Computed values

formula  space group  theory  remark  result
In2 O1 Ti6  #225  PET-OMAD-S (machine-learned potential)  -  cell volume 561.8 Å³; number of atoms in the cell 36; volume per atom 15.61 Å³
Ag3 Ta1  #187  PBEsol  -  cell volume V 67.56 Å³; number of formula units Z 1
wurtzite CdO  -  r2SCAN  -  unit cell volume (Z = 2) 65.88 Å³; volume per atom 16.47 Å³
Bi2 Li3 Na3  #156  PET-MAD-S 1.6 (machine-learned potential)  -  volume of the conventional unit cell 208.1 Å³; number of formula units Z 1
Al3 Ni1 Ta2  #166  EAM (force field)  doubtful: it relaxed to a cell whose proportions differ from the given one's by over 8%  cell volume V (hexagonal axes) 287.4 Å³; number of atoms in the cell 18; volume per atom 15.97 Å³
Nb1 Te2  #160  r2SCAN+rVV10  -  cell volume V (hexagonal axes) 244.5 Å³; number of formula units Z 3
AuBe2  Fd-3m  PBE  -  unit cell volume (24 atoms) 266.6 Å³; volume per atom 11.11 Å³
La1 O1 P1 Zn1  #166  PBE  -  volume of the conventional unit cell (hexagonal axes) 448.3 Å³; number of atoms in the cell 24
CsRbMgGe4  F-43m  r2SCAN  -  unit-cell volume 888.4 Å³; number of atoms in the cell 28
Ag2Cd3P10  R3m  r2SCAN  -  unit cell volume (hexagonal axes) 934.2 Å³; number of atoms in the cell 45
L21 TiCo2Ge  -  MACE-MPA-0 (machine-learned potential)  -  unit cell volume (16 atoms) 195.6 Å³
Au4 Cs3 Rb1  #221  PBEsol  -  cell volume 353.6 Å³; number of formula units Z 1; volume per atom 44.20 Å³
Hf2 S5 Te1 W1  #156  vdW-DF3-opt2  -  unit-cell volume 188.5 Å³; number of formula units Z 1
KZn4(BO3)3  P2/c  MS2  -  unit-cell volume 430.1 Å³; number of formula units Z 2
RuB  Immm  r2SCAN  -  unit cell volume 82.04 Å³; number of atoms in the cell 8
As3 B1 Nb4  #160  r2SCAN  -  conventional cell volume (hexagonal axes, Z = 3) 389.8 Å³